Q: What does r2SCAN give for rhombohedral ScKS2 [R-3m]?
A: The phonon entropy Sph(50 K) is 7.2 J/(mol K), the phonon entropy Sph(100 K) is 32.4 J/(mol K), the phonon entropy Sph(200 K) is 81.2 J/(mol K), the phonon entropy Sph(298 K) is 116.4 J/(mol K), the phonon entropy Sph(600 K) is 182.8 J/(mol K) and the phonon entropy Sph(1000 K) is 233.2 J/(mol K).

Task: estimate the r2SCAN result for orthorhombic RuLu3O7 [Amm2].
Answer: phonon entropy Sph(50 K) 21 J/(mol K), phonon entropy Sph(100 K) 68 J/(mol K), phonon entropy Sph(200 K) 163 J/(mol K), phonon entropy Sph(298 K) 241 J/(mol K), phonon entropy Sph(600 K) 408 J/(mol K) and phonon entropy Sph(1000 K) 542 J/(mol K)

Q: What does r2SCAN give for monoclinic sodium antimonite (NaSbO2) [C2/c]?
A: The phonon entropy Sph(50 K) is 15.6 J/(mol K), the phonon entropy Sph(100 K) is 40.4 J/(mol K), the phonon entropy Sph(200 K) is 81.2 J/(mol K), the phonon entropy Sph(298 K) is 112.4 J/(mol K), the phonon entropy Sph(600 K) is 175.2 J/(mol K) and the phonon entropy Sph(1000 K) is 224.8 J/(mol K).

Task: estimate the r²SCAN+rVV10 result for orthorhombic BiAsS3 [Pnma].
Answer: phonon entropy Sph(50 K) 27.5 J/(mol K), phonon entropy Sph(100 K) 68.5 J/(mol K), phonon entropy Sph(200 K) 134.0 J/(mol K), phonon entropy Sph(298 K) 179.5 J/(mol K), phonon entropy Sph(600 K) 263.5 J/(mol K) and phonon entropy Sph(1000 K) 326.5 J/(mol K)

Q: What does r2SCAN give for tetragonal TlNa5F8 [I-4]?
A: The phonon entropy Sph(50 K) is 31 J/(mol K), the phonon entropy Sph(100 K) is 108 J/(mol K), the phonon entropy Sph(200 K) is 266 J/(mol K), the phonon entropy Sph(298 K) is 385 J/(mol K), the phonon entropy Sph(600 K) is 615 J/(mol K) and the phonon entropy Sph(1000 K) is 791 J/(mol K).

Q: What does r²SCAN+rVV10 give for monoclinic Sr4SeS3 [C2/m]?
A: The phonon entropy Sph(50 K) is 27.2 J/(mol K), the phonon entropy Sph(100 K) is 96.0 J/(mol K), the phonon entropy Sph(200 K) is 207.2 J/(mol K), the phonon entropy Sph(298 K) is 280.8 J/(mol K), the phonon entropy Sph(600 K) is 416.8 J/(mol K) and the phonon entropy Sph(1000 K) is 518.4 J/(mol K).

Q: What does r2SCAN give for Heusler Co2FeGe [Fm-3m]?
A: The phonon entropy Sph(50 K) is 4.0 J/(mol K), the phonon entropy Sph(100 K) is 24.8 J/(mol K), the phonon entropy Sph(200 K) is 71.6 J/(mol K), the phonon entropy Sph(298 K) is 106.4 J/(mol K), the phonon entropy Sph(600 K) is 172.8 J/(mol K) and the phonon entropy Sph(1000 K) is 223.2 J/(mol K).

Q: What does r2SCAN give for monoclinic AuGeP [C2]?
A: The phonon entropy Sph(50 K) is 10.8 J/(mol K), the phonon entropy Sph(100 K) is 31.2 J/(mol K), the phonon entropy Sph(200 K) is 66.6 J/(mol K), the phonon entropy Sph(298 K) is 92.1 J/(mol K), the phonon entropy Sph(600 K) is 141.6 J/(mol K) and the phonon entropy Sph(1000 K) is 179.1 J/(mol K).